DFT results

Crystal; Symmetry; Theory; Result
Pd2US4; I4_1/a; DFT (r2SCAN); volume of the conventional unit cell (28 atoms) 548.0 Å³
trinickel silicide; Pm-3m; DFT (r2SCAN); "unit cell volume 41.60 Å³; number of atoms in the cell 4"
Na2HCl; R-3m; DFT (r2SCAN); "unit cell volume (hexagonal axes) 221.1 Å³; number of atoms in the cell 12"
Hg5S2Se2Te; R3m; PET-OMat-S+D3(BJ) (machine-learned potential); "volume of the conventional unit cell (hexagonal axes) 873.7 Å³; number of formula units Z 3"
Sn2TiSiO8; Pm; DFT (PBE); "conventional cell volume 131.5 Å³; number of atoms in the cell 12"
Be3Hg5S6Se2; P3m1; DFT (r2SCAN); "volume of the unit cell (Z = 1) 353.3 Å³; volume per atom 22.08 Å³"
Ba6NiPtAu2; R3; DFT (r2SCAN); unit cell volume (hexagonal axes, 30 atoms) 1231 Å³
SrTiN2; P4/nmm; DFT (r2SCAN); volume of the unit cell (8 atoms) 116.7 Å³